We ran r²SCAN on Au<sub>2</sub>RbCs<sub>3</sub>P<sub>2</sub> (space group Pm) and found that its cell volume is 274.7 Å³, its number of formula units Z is 1 and its volume per atom is 34.33 Å³.
We ran GFN1-xTB (tight binding) on Si<sub>4</sub>Ge<sub>3</sub>C (space group P-43m) and found that its cell volume is 155.9 Å³ and its number of atoms in the cell is 8.
When HgNaSe (space group C2/m) is calculated with PET-OMat-S (machine-learned potential), the cell volume is 375.3 Å³ and the number of formula units Z is 4.
We ran PET-OMat-S+D3(BJ) (machine-learned potential) on GaAl<sub>2</sub>Li<sub>3</sub>O<sub>6</sub> (space group C2/m) and found that its cell volume is 198.6 Å³, its number of atoms in the cell is 24 and its volume per atom is 8.273 Å³.
When TaTiSi<sub>4</sub> (space group C2/m) is calculated with rSCAN, the cell volume is 349.3 Å³ and the number of formula units Z is 4.
We ran TM on Ba3As2P4N8O6 (space group P-1) and found that its cell volume is 310.7 Å³ and its number of atoms in the cell is 23.
When K<sub>2</sub>Se<sub>5</sub> (space group C2/m) is calculated with r2SCAN+rVV10, the cell volume (Z = 2) is 394.1 Å³.
We ran r2SCANh on Ni<sub>3</sub>O<sub>5</sub>H<sub>4</sub> (space group Pnma) and found that its cell volume is 433.4 Å³ and its number of atoms in the cell is 48.
We ran AM05 on CuKSe (space group Cmcm) and found that its cell volume (12 atoms) is 420.4 Å³.
We ran r²SCAN on Zn<sub>3</sub>Hg<sub>2</sub>SeTe<sub>4</sub> (space group R3m) and found that its cell volume (hexagonal axes) is 903.1 Å³ and its number of formula units Z is 3.
We ran PET-OMat-S (machine-learned potential) on Sc3Rh2In3 (space group P-62m) and found that its cell volume (8 atoms) is 160.7 Å³.
When Al<sub>2</sub>B (space group P-3m1) is calculated with HSE06, the cell volume (6 atoms) is 75.95 Å³.
We ran PBE on SrNaP (space group P-62m) and found that its cell volume (9 atoms) is 230.7 Å³ and its volume per atom is 25.63 Å³.
When B5PAs3Sb (space group R3m) is calculated with PET-OMat-S (machine-learned potential), the cell volume (hexagonal axes, 30 atoms) is 432.1 Å³.
When CuHf<sub>10</sub>Sb<sub>5</sub> (space group I422) is calculated with r²SCAN, the cell volume (32 atoms) is 665.9 Å³.
We ran r2SCAN+rVV10 on CuPt-ordered InGaAs2 (space group R3m) and found that its cell volume (hexagonal axes, 12 atoms) is 303.5 Å³ and its volume per atom is 25.29 Å³.
When Al<sub>2</sub>Li<sub>2</sub>SiGe<sub>3</sub>O<sub>12</sub> (space group P1) is calculated with PBE, the cell volume is 215.8 Å³, the number of formula units Z is 1 and the volume per atom is 10.79 Å³.
We ran SevenNet-0 (machine-learned potential) on NbBiO<sub>4</sub> (space group I4<sub>1</sub>/a) and found that its cell volume (Z = 4) is 332.2 Å³ and its volume per atom is 13.84 Å³.
When MgTlF<sub>3</sub> (space group Pm-3m) is calculated with r2SCAN+rVV10, the cell volume is 66.55 Å³ and the number of atoms in the cell is 5.
When Ti<sub>2</sub>SrPbO<sub>6</sub> (space group P4mm) is calculated with r²SCAN, the cell volume is 121.9 Å³ and the number of atoms in the cell is 10.
When In<sub>9</sub>Ir<sub>2</sub>Sr (space group P6/mmm) is calculated with r²SCAN, the cell volume is 294.2 Å³, the number of atoms in the cell is 12 and the volume per atom is 24.51 Å³.
When MgYLu2O (space group P4/mmm) is calculated with r²SCAN, the cell volume (5 atoms) is 106.4 Å³.
We ran r²SCAN on RhCu<sub>2</sub>O<sub>2</sub>F (space group P2/m) and found that its cell volume (24 atoms) is 295.9 Å³.
When ordered In<sub>0.5</sub>Ga<sub>2.5</sub>N<sub>2</sub>As (space group P1) is calculated with r²SCAN, the cell volume is 182.3 Å³, the number of atoms in the cell is 12 and the volume per atom is 15.19 Å³.